First-principles data

When NaSr2Ta3O9 (P-3c1) is calculated with r2SCAN, the plasma energy (minimum over polarisation directions) is 3.84 eV, the intermediate-to-maximum principal plasma frequency ratio is 1, the solar absorptivity of a planar surface is 39 %, the visible light transmission (VLT) at 10 nm film thickness is 97 %, the LSPR quality factor −ε′/ε″ (λ = 633 nm) is 3.05 and the reflectance at 633 nm is 73 %. When Mg14GeO13 (R-3m) is calculated with r2SCAN, the plasma energy (minimum over polarisation directions) is 0.01 eV, the intermediate-to-maximum principal plasma frequency ratio is 1, the solar absorptivity of a planar surface is 64 %, the LSPR quality factor −ε′/ε″ (λ = 555 nm) is 0.00 and the reflectance at 555 nm is 23 %. We ran r2SCAN on Ba2TaO4 (P4/mmm) and found that its plasma energy (minimum over polarisation directions) is 0.78 eV, its intermediate-to-maximum principal plasma frequency ratio is 1, its solar absorptivity of a planar surface is 54 %, its visible light transmission (VLT) at 10 nm film thickness is 96 %, its LSPR quality factor −ε′/ε″ (λ = 633 nm) is 0.06 and its reflectance at 633 nm is 22 %.